Simulation summary

ruthenium monosilicide(100) surface (C2/m), top layer RuSi, then RuSi; DFT-r2SCAN; Δz of surface Ru (positive away from the slab center) -0.07 Å; Δz of surface Si (positive away from the slab center) -0.01 Å
clinopyroxene CaMgGe₂O₆(010) surface, top layer 2 O, then Ca; DFT-r2SCAN; Δz of surface O (positive away from the slab center) -0.01 Å
Ag₃Sb(010) surface (Pmmn), top layer half a plane of AgSb, then 2 Ag; DFT-r2SCAN; Δz of surface Ag (positive away from the slab center) -0.39 Å; Δz of surface Sb (positive away from the slab center) 0.02 Å
rock-salt cesium hydride(110) surface, top layer half a plane of CsH, then CsH; r2SCAN+rVV10; Δz of surface Cs (positive away from the slab center) -0.07 Å; Δz of surface H (positive away from the slab center) -0.16 Å
BaSrCaMgSi2O8 (P3m1), (11-20) surface, ending in 2 O over BaSrCaMgSi2O4; DFT-r2SCAN; Δz of surface O (positive away from the slab center) -0.03 Å
HoMn₂Ge₂(101) surface (I4/mmm), top layer Ge, then Mn; DFT-r2SCAN; Δz of surface Ge (positive away from the slab center) -0.04 Å
VSe₄(101̄) surface (C2/c), top layer Se, then 2 Se and Se; r2SCAN+rVV10; Δz of surface Se (positive away from the slab center) -0.01 Å
Ca2CoRhO6 (P-1), (010) surface, ending in half a plane of Co over O; DFT-r2SCAN; Δz of surface Co (positive away from the slab center) -0.49 Å
RuSbAs(100) surface (Pmn2₁), top layer RuSbAs, then RuSbAs; DFT-r2SCAN; Δz of surface Ru (positive away from the slab center) -0.16 Å; Δz of surface Sb (positive away from the slab center) 0.07 Å; Δz of surface As (positive away from the slab center) -0.14 Å
Ca₂Zn₆Ga(101̄1) surface (P3̄m1), top layer Ca, then Zn; DFT-r2SCAN; Δz of surface Ca (positive away from the slab center) -0.12 Å
Ba3MoN3 (P63/m), (10-11) surface, ending in Ba over Ba and N; r2SCAN+rVV10; Δz of surface Ba (positive away from the slab center) -0.17 Å
Fe₃Co₄Ge(001) surface (P4/mmm), top layer half a plane of FeGe, then 2 Co; DFT-r2SCAN; Δz of surface Fe (positive away from the slab center) -0.15 Å; Δz of surface Ge (positive away from the slab center) -0.12 Å
HfRuSi(101̄0) surface (P6̄2m), top layer Hf, then Si; DFT-r2SCAN; Δz of surface Hf (positive away from the slab center) -0.18 Å
Ca₂Pt₂Al(100) surface (C2/c), top layer Ca, then Pt; DFT-r2SCAN; Δz of surface Ca (positive away from the slab center) 0.21 Å
Ca₅Sn₂As₆(110) surface (Pbam), top layer Ca, then As, Ca and SnAs₂; r2SCAN+rVV10; Δz of surface Ca (positive away from the slab center) -0.37 Å
UCu2Si2 (I4/mmm), (101) surface, ending in half a plane of U over Cu; DFT-r2SCAN; Δz of surface U (positive away from the slab center) -0.21 Å
Ba₂GeSe₄(010) surface (P2₁/m), top layer Se, then Ba₂GeSe₂; r2SCAN+rVV10; Δz of surface Se (positive away from the slab center) -0.08 Å
Mn2FeAl3 (P4/mmm), (103) surface, ending in Mn2FeAl3 over Mn2FeAl3; DFT-r2SCAN; Δz of surface Al (positive away from the slab center) 0.15 Å; Δz of surface Mn (positive away from the slab center) 0.13 Å; Δz of surface Fe (positive away from the slab center) -0.26 Å
C₂H₃KS₃(101) surface (P2₁/c), top layer H, then H (out of CH), CH (out of KCHS), S, S, KS (out of KCHS), C (out of CH) and H; r2SCAN+rVV10; Δz of surface H (positive away from the slab center) -0.07 Å
EuPdIn2 (Cmcm), (010) surface, ending in Eu over 2 In; DFT-r2SCAN; Δz of surface Eu (positive away from the slab center) -0.07 Å
Rb₂NaMnO₄(100) surface (P2₁/m), top layer Na, then 2 O; r2SCAN+U; Δz of surface Na (positive away from the slab center) -0.15 Å
SmMnSi(001) surface (P4/nmm), top layer Sm, then Si; DFT-r2SCAN; Δz of surface Sm (positive away from the slab center) -0.18 Å
Y₃Mg₂RhIr₂In(010) surface (Amm2), top layer Y, then Ir; DFT-r2SCAN; Δz of surface Y (positive away from the slab center) -0.13 Å
Nd₄Ni₃O₈(105) surface (I4/mmm), top layer half a plane of Nd₂O, then Ni; r2SCAN+U; Δz of surface Nd (positive away from the slab center) -0.06 Å; Δz of surface O (positive away from the slab center) -0.04 Å
CaGe(001) surface (Cmcm), top layer CaGe, then CaGe; DFT-r2SCAN; Δz of surface Ca (positive away from the slab center) 0.23 Å; Δz of surface Ge (positive away from the slab center) 0.12 Å
β-PdZn(100) surface (P4/mmm), top layer half a plane of Zn, then Pd; DFT-r2SCAN; Δz of surface Zn (positive away from the slab center) -0.10 Å
gamma-MnS (P63mc), (21-30) surface, ending in MnS over MnS; DFT-r2SCAN; Δz of surface Mn (positive away from the slab center) -0.56 Å; Δz of surface S (positive away from the slab center) 0.11 Å
LaRhSi(100) surface (P2₁3), top layer Rh, then La; DFT-r2SCAN; Δz of surface Rh (positive away from the slab center) -0.04 Å
trivanadium heptoxide(100) surface (C2/c), top layer O, then O and VO; r2SCAN+U; Δz of surface O (positive away from the slab center) -0.14 Å
tristrontium aluminate(001) surface (I4/mmm), top layer O, then Sr; DFT-r2SCAN; Δz of surface O (positive away from the slab center) -0.01 Å
tricadmium silicate(001) surface (P4/nmm), top layer half a plane of Cd, then O; DFT-r2SCAN; Δz of surface Cd (positive away from the slab center) -0.56 Å
Rb₂Se₅(100) surface (P2₁2₁2₁), top layer half a plane of Se, then Rb; r2SCAN+rVV10; Δz of surface Se (positive away from the slab center) -0.05 Å